First-principles data

crystal, space group, system, method, remark, result
Ti2TaAl5, Pmm2, -, HSE06, -, V/N 16 Å3/atom
InSb2Se, Pm, -, r2SCAN+rVV10, -, elastic constant C11 106 GPa; elastic constant C12 19.6 GPa; elastic constant C13 18.6 GPa; elastic constant C22 71.7 GPa; elastic constant C23 30.0 GPa; elastic constant C33 52.3 GPa
Mn5Pd6Au, Immm, -, r²SCAN, -, bulk resistivity times mean free path along the axis where the product is largest 35.2 ×10⁻¹⁶ Ω m²
Ba2Sc2(B2O5)(BO3)2, C2/c, "Mg dopant on a Sc site (MgSc), site 4a at 0 0 0", r2SCAN with HSE06 band edges, further charges may be stable, unpaired-electron count n_unp at a net charge of 0 1; unpaired-electron count n_unp at a net charge of -1 0.00
CaMgVF6, P-31c, -, r2SCAN+U, -, electron effective mass for density of states calculations 0.35 mₑ; N_C (300 K) 5.3e+18 cm^-3; energy of the next same-spin conduction band above the lowest conduction band 1.16 eV; absolute energy difference between the majority- and minority-spin conduction band edges 0.26 eV; m_h* (DOS) 43 mₑ; effective density of states in the valence band at room temperature 7e+21 cm^-3
amorphous Al76Zr18Si6 oxide, -, -, r2SCAN+rVV10, a learned potential made the glass, phonon heat capacity C_v(500 K) in the harmonic approximation 0.849 kJ/(kg K); phonon heat capacity C_v(600 K) in the harmonic approximation 0.892 kJ/(kg K)
strontium vanadium oxide (Sr5V3O13), P63/m, -, r2SCAN+U, -, incompressibility 74 GPa
CaNi(AsO4)(OH), P212121, -, r2SCAN+U, -, m_e* 0.50 mₑ
scandium ruthenium carbide (ScRuC2), P4/nmm, on the lattice of ScFeC2, HSE06, -, incompressibility 304 GPa
manganese nitride (Mn4N), Pm-3m, "+1.6% uniaxial strain along [111], other dimensions held", PBEsol+DMFT, -, largest screened d-shell local moment in the paramagnetic phase 3.158 μB; largest instantaneous d-shell magnetic moment 3.451 μB
InTlBr6, R-3, -, HSE06, -, calculated energy gap 1.4 eV
In4Sb2Se9, P21/m, -, r2SCAN+rVV10, -, magnetization M 0.0 Bohr magnetons per atom
potassium silver plutonium chloride (KAgPuCl6), P-31c, -, r2SCAN+U, -, magnetic moment on the plutonium atom 3.89 μB
C14H18Cl2N2O2Pd, P21/c, -, r2SCAN+rVV10, -, number of electrons in occupied 2p states per N atom 3.9; normalized first moment of the occupied N 2p projected density of states about the VBM -6.76 eV; number of electrons in occupied 1s states per H atom 0.6; normalized first moment of the occupied H 1s projected density of states about the VBM -6.25 eV; number of electrons in occupied 4d states per Pd atom 8.8; normalized first moment of the occupied Pd 4d projected density of states about the VBM -1.55 eV
yttrium scandium phosphide (Y3ScP4), P2/c, -, r²SCAN, -, electric field gradient V_zz at Sc -0.05 ×10²¹ V/m²; EFG asymmetry (Sc) 0.02; size of the Sc NMR quadrupolar coupling C_Q 0.249 MHz; highest zero-field quadrupole resonance frequency of the Sc nuclei 0.053 MHz
Mg-Ru-Ga compound MgRu2Ga2, P4/mbm, -, r²SCAN, -, electric field gradient V_zz at Mg 0.45 ×10²¹ V/m²; EFG asymmetry (Mg) 0.00; size of the Mg NMR quadrupolar coupling C_Q 2.16 MHz; highest zero-field quadrupole resonance frequency of the Mg nuclei 0.647 MHz; electric field gradient V_zz at Ru -2.85 ×10²¹ V/m²; EFG asymmetry (Ru) 0.02
AgSbS, Pnma, electrons, r2SCAN+SOC, "The undoped crystal's own electrons and holes change the coefficient by 10 μV/K or more up to 10¹⁸ per cm³ at 300 K, up to 10¹⁹ at 600 K and up to 10²⁰ at 900 K, and the second set's often at heavier doping and lower temperature too. Those values hang on the gap, and on giving electrons and holes the same relaxation time. r2SCAN usually makes a gap too narrow", Seebeck coefficient S at room temperature and doping concentration 1e+18 cm⁻³ -507 uV/K; Seebeck coefficient S at room temperature and doping concentration 1e+19 cm⁻³ -328 uV/K; Seebeck coefficient S at room temperature and doping concentration 1e+20 cm⁻³ -136 uV/K; Seebeck coefficient S at room temperature and doping concentration 1e+21 cm⁻³ -24 uV/K
strontium indium tungsten oxide (Sr2InWO6), P21/c, -, r2SCAN+U and HSE06, -, band center of the strongest IR absorption 597 cm-1; IR intensity of the most intense mode 1353 km/mol; total integrated IR intensity 9772 km/mol; maximum polar-mode LO frequency ω_LO 746 cm-1
ZnGaON, P1, -, HSE06, -, calculated energy gap 0.5 eV
MgRhCo2C, P4/mmm, -, SevenNet-0 (machine-learned potential), -, c44 36.42 GPa; Poisson's ratio from the Hill-averaged bulk and shear moduli 0.340; longitudinal wave velocity of the polycrystalline aggregate 5.833 km s⁻¹; polycrystalline transverse sound velocity 2.875 km s⁻¹; θ_D from the mean sound velocity 422.4 K
Ca-Y-Zn-Au compound CaY2Zn2Au, I4mm, -, optB86b-vdW, doubtful: it includes the strain energy of another functional's geometry, enthalpy of formation -0.5 eV/atom
kotulskite (PdTe), P63/mmc, +3.38% shear strain between [1-100] and [0001], vdW-DF2, -, density of states within about 0.2 eV of the Fermi energy 0.514 states/eV per atom; average Fermi velocity 5.670 10⁵ m/s
barium bismuth oxide (Ba3Bi2O6), I4/mmm, -, AMSET (on r2SCAN's bands), -, μ_e in the photovoltaic cell 15.8 cm²/(V s); hole mobility μ_p in the solar cell 78.0 cm²/(V s)
calcium cadmium oxide (CaCd4O5), I4/m, -, r²SCAN, -, ΔE_hull 0.0 meV per atom; atomisation energy per atom 3.72 eV/atom; mass per unit volume 7.20 g/cm3